DFT results

formula  symmetry  system  method  result
BaLu2O4  Pnma  (101)-oriented surface, Lu-terminated, with BaO beneath  r2SCAN meta-GGA  outer atoms move out from slab middle (Lu) -0.03 Å
Fr2WBr6  Fm-3m  (111)-oriented surface, 18.5 Å thick film  r2SCAN meta-GGA  mean distance to the nearest neighbour 2.827 Å; distance between the film's outermost nuclei 15.58 Å; shortest distance between two atoms 2.535 Å
film of CaFe2O4-type SrIn2O4(001) on GaSe(0001) [P63/mmc], lattice match 2  -  -  r²SCAN+rVV10 with HSE06 band edges  valence offset (film less substrate) -1.52 eV; conduction offset (film less substrate) 0.178 eV
Ag5Cu2Au  Pmm2  -  DFT (PBEsol)  density of states within about 0.4 eV of the Fermi level 0.279 states/eV per atom
SrSnO3/KNb0.5Sb0.5O3 heterostructure, pseudomorphic on SrSnO3(001)  -  -  a dielectric-dependent hybrid + spin-orbit coupling  hole barrier from the first layer into the second -0.349 eV; calculated first layer's gap 4.281 eV; calculated second layer's gap 4.097 eV
Sr2Ir2AlSi  P4mm  -  r2SCAN meta-GGA  wavelength (dip in reflectance) 400 nm; reflectance (dip in reflectance) 33 %
Sn2OBrF  Cmme  -  HSE06 hybrid DFT  calculated band gap 2.4 eV
Na2Mn(SO4)2  C2/c  -  r²SCAN+U  net moment 0.0 μB per atom